Computed values

Calculations on La3Ni2In7 in Cmmm, orthorhombic with r2SCAN yield a partial DOS of La 5d states at EF per eV and La atom of 0.79, a partial DOS of La 4f states at EF per eV and La atom of 0.080, a partial DOS of Ni 3d states at EF per eV and Ni atom of 0.55, a partial DOS of In 5s states at EF per eV and In atom of 0.037 and a partial DOS of In 5p states at EF per eV and In atom of 0.38.
Calculations on Hf2ZrTaTi8 in C2/m, monoclinic with HSE06 yield an E_f of 0.04 eV/atom.
Calculations on TlCr2Te4 in R-3m, rhombohedral with r2SCAN+rVV10 yield a site magnetic moment (max.) of 3.17 μ_B, a magnetisation μ0M of 0.00 T, a magnitude of the spin polarization at the Fermi level of 0.00 % and an energetic preference for ferromagnetism over the lowest-lying alternative ordering of -6 meV per magnetic atom.
With r2SCAN, we obtain for CrFe2Ni5 in I4/mmm, tetragonal a first-neighbor distance r(Cr–Fe) of 2.51 Å, a first-neighbor distance r(Fe–Ni) of 2.51 Å and a smallest nickel–nickel separation d_min of 2.51 Å.
Calculations on USe2Br2 in P-1, triclinic with HSE06 yield a theoretical Eg of 2.27 eV.
With PBEsol, we obtain for Zn5Cu4 in I4/mmm (at 12 GPa) a lowest ω_opt(Γ) (< 0 if imaginary) of 122.4 cm^-1.
With r2SCAN+rVV10, we obtain for CuSbTe in C2/m, monoclinic a CIELAB lightness L* of 74, an a* (CIELAB colour) of -3, a b* value of -1 and a colour coordinate C* (CIELAB) of 3.
Calculations on ScIrZn2 in Pmmn, orthorhombic with r2SCAN yield an E_f of -0.59 eV/atom.
With r2SCAN, we obtain for Ir5In3 in Cmmm a Re εr at 633 nm wavelength of -5.5 and a dielectric loss factor ε″ at 633 nm wavelength of 21.
With PET-MAD-S 1.6 (machine-learned potential), we obtain for Sr7CaAs4 in R3m, rhombohedral a bulk modulus B0 of 24 GPa.
Calculations on an interstitial hydrogen atom in InGeS3 in P-31m, trigonal with r2SCAN+rVV10 with HSE06 band edges yield a (−/+) defect level above the top of the valence band of 1.44 eV and a (−/+) defect level below the bottom of the conduction band of 0.47 eV.
With r2SCAN+rVV10, we obtain for TiN(001) in contact with Ti-ended Ti5Si3(10−11) (Mn5Si3 structure) an interface separation energy of 2.33 J m⁻², a work of adhesion (limited to the metal's work of cohesion) of 2.33 J m⁻², an angle of contact of 72 deg and an interface spacing of 1.80 Å.
Calculations on Y6Zn5Sn in Cmmm, orthorhombic with r2SCAN yield a DOS at the Fermi level of 0.80 per eV per atom.
With r2SCAN, we obtain for SrBe2(PO4)2 in P21/c, monoclinic an effective electron mass at 15° to the ab-plane normal of 0.51 m₀, an electron effective mass along b of 0.54 m₀ and a me* at 15° from a of 0.55 m₀.
Calculations on Sr3InBi3 in Pnma, orthorhombic with r2SCAN+rVV10 yield an electric field gradient (EFG) Vzz at indium nuclei of 1.74 ×10²¹ V/m², an asymmetry parameter of the electric field gradient at In of 0.44, an In NQCC (absolute value) of 32.5 MHz and a frequency of the uppermost In NQR line of 5.34 MHz.
Calculations on TlSeS in C2, monoclinic with r2SCAN with spin–orbit coupling yield a valence-band spin splitting of 0.00 meV, a valence-band spin-splitting coefficient α of 0.12 eV Å and a conduction-electron spin splitting of 110 meV.
Calculations on RbY20Ge18Te2 in Cmmm, orthorhombic with r2SCAN yield a net spin moment of 0.00 Bohr magnetons per atom.
With r2SCAN, we obtain for K2Na2Eu4Nb2O13 in C2/c, monoclinic a VBM offset between the two spin channels of 0.87 eV and a conduction band edge splitting ΔEc between spin channels of 3.34 eV.
Calculations on Ba3Sb2 in P-3m1, trigonal (at 600 kelvin) with r2SCAN+rVV10 yield a κL of 0.60 W m⁻¹ K⁻¹, a κ_lat without phonon-isotope scattering of 0.60 W m⁻¹ K⁻¹, a lattice thermal conductivity at a grain size of 100 nm of 0.51 W m⁻¹ K⁻¹, a lattice thermal diffusivity (D_lat) of 0.63 mm²/s, a constant-volume volumetric heat capacity ρc_v of 0.94 MJ/(m³ K) and an anharmonic phonon linewidth as a percentage of phonon frequency (weighted by heat capacity) of 7.4.
Calculations on Ca6Zn5Al in Cmmm with r2SCAN yield an occupation n_3d per Zn atom of 10, a DOS-weighted average of E − EF over occupied Zn 3d states of -7.18 eV, an occupation n_3p per Al atom of 3.5 and a DOS-weighted average of E − EF over occupied Al 3p states of -1.25 eV.
Calculations on AgCu3Cr4O12 in Im-3, cubic with r2SCAN+U yield an E_f of -1.50 eV/atom.
With r2SCAN, we obtain for KAgPd2F8 in P2/m an avg. Bader vol. (K) of 18.1 Å³, an avg. Bader vol. (Ag) of 19.0 Å³, an avg. Bader vol. (Pd) of 13.5 Å³ and an avg. Bader vol. (F) of 15.2 Å³.
Calculations on LaPdGa3 in Cmcm, orthorhombic with r2SCAN yield an E_f of -0.82 eV/atom.
Calculations on Sr9Bi2Te6 in C2/m, monoclinic with r2SCAN+rVV10 yield a mass density of 4.98 g/cm3, an energy above the convex hull of competing phases of 43 meV atom⁻¹ and a cohesive energy (E_coh) of 3.93 eV/atom.
With r2SCAN, intrinsic part, bands filled at 300 K, we obtain for Y2Pd7Al12 in P-6, hexagonal a SHC for spin along the spin-current direction (r2SCAN) of 315 ħ/e S/cm and a σSH (r2SCAN) of 19 ħ/e S/cm.
Calculations on Gd2ZrO5 in P21/c, monoclinic with HSE06 yield an E_f of -3.56 eV/atom.
Calculations on NdP5 in P21/m (at 300 K) with r2SCAN yield a median group velocity of heat-carrying phonons along the direction of lowest thermal conductivity of 1.7 km s⁻¹ and a median relaxation time of heat-carrying phonons along the lowest-κ direction of 19 ps.
With r2SCAN, we obtain for the 119Sn Mössbauer effect in Pd7Cu4Sn in P-3m1, trigonal a Sn Mössbauer isomer shift with respect to CaSnO3 or SnO2 of 1.46 mm/s, a ΔEQ(Sn) of 0.34 mm/s, an electric field gradient (EFG) Vzz at tin nuclei of -4.14 ×10²¹ V/m² and an asymmetry parameter of the electric field gradient at Sn of 0.00.
With r2SCAN with spin–orbit coupling, we obtain for holes in Cu2HgSnTe2S2 in Fmm2, orthorhombic (remark: The undoped crystal's own electrons and holes change the coefficient by 10 μV/K or more up to 10²⁰ per cm³ at 300 K, up to 10²⁰ at 600 K and up to 10²¹ at 900 K, and the second set's often at heavier doping and lower temperature too. Those values, of which some even have their sign reversed, hang on the overlap, and on giving electrons and holes the same relaxation time. r2SCAN can close a real gap. HSE06 gives these bands a gap of 0.23 eV) a S at carrier concentration 1e+18 cm⁻³ and T = 600 K of -3 uV/K, a S at carrier concentration 1e+19 cm⁻³ and T = 600 K of 4 uV/K, a S at carrier concentration 1e+20 cm⁻³ and T = 600 K of 58 uV/K and a S at carrier concentration 1e+21 cm⁻³ and T = 600 K of 100 uV/K.
With r2SCAN+U, we obtain for Mg2MnF6 in P42/mnm, tetragonal a paramagnetic Curie temperature θp of 0.74 K.
With r2SCAN, we obtain for Sr3Pd3Sn in Cmcm, orthorhombic a σ_abs/V for a small spherical nanoparticle in water at λ = 400–700 nm of 29 μm²/μm³ and a σ_abs/V for a small spherical nanoparticle in water at λ = 700–1350 nm of 6.7 μm²/μm³.
Calculations on Na2In2S3Te in C2, monoclinic with r2SCAN yield a CBM effective mass of 0.28 m₀.